Computed values

According to HSE06, Cs₂Pt(CN)₄Br₂ (C2/c, #15) has a calculated bandgap energy of 3.5 eV.
According to optPBE-vdW, Ag₂HgGeSOTe₂ (P1, #1) (under biaxial strain of +1% in the (001) plane) has an atomic volume of 25 Å^3/atom.
According to r2SCAN shifted to the HSE06 gap, Li₂PaMoO₆ (P-1, #2) has a RI (long-wavelength limit) of 2.36, a high-frequency dielectric constant ε∞ of 5.55, a real refractive index (589 nm) of 1.88, a Δn (long-wavelength limit) of 0.271, a birefringence at 589 nm of 0.230 and an absorption threshold for vertical transitions at α = 1 μm⁻¹ of 1.64 eV.
According to HSE06, a substitutionally disordered alloy of GaSbP (88.9% P) (F-43m, #216) has a band gap from the valence band maximum to the conduction band edge at L of 2.19 eV.
At the r²SCAN level, VMnFe6 (Pm-3) (remark: metallic, and in good metals electrons carry most of the heat) shows a ratio of bulk to shear moduli (K/G) of 1.53, a longitudinal speed of sound of 6.01 km s⁻¹, a transverse acoustic velocity of 3.55 km s⁻¹, an average sound velocity of 3.93 km s⁻¹, a T_Debye of 509 K and a minimum lattice thermal conductivity of 1.4 W m-1 K-1.
According to r²SCAN, the (10-14) surface of Y3MnNi8 (R3m) has a surface formation energy of 1.7 J m-2.
At the r2SCAN with HSE06 band edges level, Hᵢ in Sr₂GeO₄ (P2₁/c, #14) shows a charge-state transition level (+1/−1) referenced to the VBM of 3.97 eV and a charge-state transition level (+1/−1) under the CBM of 1.55 eV.
At the HSE06 level, RaN₂ (C2/c, #15) shows a calculated bandgap energy of 0.0 eV.
At the r2SCAN with HSE06 band edges level, Te_Mg in MgTeO₄ (P2/c, #13) (chemical potentials set by the host's decomposition products) (remark: further charges may be stable) shows a formation energy (charge +2, Fermi level at VBM) of -2.71 eV.
According to r2SCAN+rVV10, the 237Np Mössbauer spectrum of Tl2Ag2NpSe4 (C2/m) has a Np Mössbauer isomer shift with respect to NpAl₂ of 3 mm/s.
At the r²SCAN level, NiNb₃S₆ (P6₃22, #182) shows a total magnetic moment per atom of 0.0 μ_B/atom.
At the r²SCAN level, SrIrAs2 (Cmcm) shows an atomic volume of 21 Å^3/atom.
At the HSE06 level, NbCo₂ (P6₃/mmc, #194) (uniaxial strain ε = -1.5% along [0001]) shows a mean density of states in a window of roughly ±0.4 eV centred on EF of 0.459 states/eV per atom, a degree of spin polarisation around EF of 5.39 % and a maximum site-projected spin moment of 2.194 μB.
According to r2SCAN+rVV10, BaCeAgTe₂Se (Cmcm, #63) has an Ag–Se nearest-neighbor distance of 2.71 Å, an Ag–Te nearest-neighbor distance of 2.79 Å, a Ce–Se nearest-neighbor distance of 3.00 Å and a Ba–Se nearest-neighbor distance of 3.30 Å.
At the r2SCAN+rVV10 level, BaSn₄Te₅ (Immm, #71) (remark: has imaginary modes) shows a lowest phonon frequency ω_min (imaginary shown as negative) of -52 cm⁻¹, a highest phonon frequency ω_max of 169 cm⁻¹ and a frequency of the uppermost LO branch as q → 0 of 169 cm⁻¹.
According to r2SCAN+SOC, negative charge carriers (e⁻) in YbZnPb (P6₃mc, #186) (remark: The undoped crystal's own electrons and holes change the coefficient by 10 μV/K or more up to 10²¹ per cm³ at 300 K, up to 10²¹ at 600 K and up to 10²¹ at 900 K, and the second set's often at heavier doping and lower temperature too. Those values hang on the overlap, and on giving electrons and holes the same relaxation time. r2SCAN can close a real gap) has a max. power factor/τ (T = 300 K) of 25 ×10¹⁰ W/(m K² s), a max. power factor/τ (T = 600 K) of 58 ×10¹⁰ W/(m K² s) and a max. power factor/τ (T = 900 K) of 79 ×10¹⁰ W/(m K² s).
At the r²SCAN level, GaAl₃B₅ (P-6m2, #187) shows a total magnetic moment per atom of 0.0 μ_B/atom.
At the r²SCAN level, Suzuki phase Na₆CdCl₈ (remark: without LO-TO splitting) shows a top zone-centre optical mode of 222 cm⁻¹.
According to r2SCAN+rVV10, SrLaAsS (R3m, #160) has a ΔEf of -2.1 eV per atom.
At the r²SCAN level, Sc₄Ni₂In₅ (P2/m, #10) (remark: metallic, and in good metals electrons carry most of the heat) shows an electronic thermal conductivity from the Wiedemann–Franz law at room temperature of 23 W m-1 K-1, a ratio of bulk to shear moduli (K/G) of 1.77, a longitudinal speed of sound of 4.62 km s⁻¹, a transverse acoustic velocity of 2.62 km s⁻¹, an average sound velocity of 2.91 km s⁻¹, a T_Debye of 318 K and a minimum lattice thermal conductivity of 0.74 W m-1 K-1.
At the r²SCAN level, EuPt₂Si₂ (I4/mmm, #139) (remark: elastically unstable) shows a stiffness matrix element C11 of 196 GPa, a stiffness matrix element C12 of 64.8 GPa, a stiffness matrix element C13 of 101 GPa, a stiffness matrix element C33 of 215 GPa, a stiffness matrix element C44 of 76.7 GPa and a stiffness matrix element C66 of -5.8 GPa.
According to HISS, Be₂SnSiAs₄ (I-4, #82) (under biaxial strain of +1.6% in the (110) plane) (remark: without LO-TO splitting) has a top zone-centre optical mode of 542 cm⁻¹.
At the SevenNet-0 (machine-learned potential) level, Ti₅Nb (Amm2, #38) (uniaxial strain ε = -3% along [001]) (remark: doubtful) shows an atomic volume of 17 Å^3/atom.
At the HSE06+SOC level, positive charge carriers (holes) in MgPtAu₂O₄ (P2/m, #10) shows a max. power factor/τ (T = 300 K) of 4.3 ×10¹⁰ W/(m K² s), a max. power factor/τ (T = 600 K) of 12 ×10¹⁰ W/(m K² s) and a max. power factor/τ (T = 900 K) of 28 ×10¹⁰ W/(m K² s).